DFT results

formula & symmetry & theory & result \\
\hline
KAgF3 & Pm-3m & PBEsol & conventional cell volume 79.67 Å³; number of formula units Z 1; volume per atom 15.93 Å³ \\
GeSi3 & P-4m2 & LDA & conventional cell volume (4 atoms) 81.75 Å³ \\
Zn2GeS4 & I-42m, No. 121 & r²SCAN & conventional cell volume (14 atoms) 297.5 Å³ \\
Au3ScCl6 & P-31c, No. 163 & r²SCAN+rVV10 & conventional cell volume 475.6 Å³; number of formula units Z 2 \\
YRhIn4Ga & P4/mmm, No. 123 & r²SCAN & conventional cell volume 153.4 Å³; number of atoms in the cell 7 \\
TaHfW4Mo2 & P-4m2 & PET-MAD-S 1.6 (machine-learned potential) & conventional cell volume (Z = 1) 132.7 Å³; volume per atom 16.59 Å³ \\
LiCo2AlO4 & Pc, No. 7 & r²SCAN+U & conventional cell volume 175.4 Å³; number of formula units Z 2 \\
ZrSnS4 & P-3m1 & PBE+D3(BJ) & conventional cell volume 132.7 Å³; number of atoms in the cell 6 \\
SeIBr & Pna21, No. 33 & r²SCAN+D4 & conventional cell volume (12 atoms) 442.2 Å³ \\
CoNiSi4 & P4/mmm, No. 123 & PET-OMat-S (machine-learned potential) & conventional cell volume (6 atoms) 77.64 Å³ \\
Al2B2N3P & Cm, No. 8 & PET-MAD-S 1.6 (machine-learned potential) & conventional cell volume (Z = 2) 156.6 Å³ \\
PtGaAl4 & I41/amd, No. 141 & PET-OMat-S (machine-learned potential) & conventional cell volume 430.7 Å³; number of formula units Z 4 \\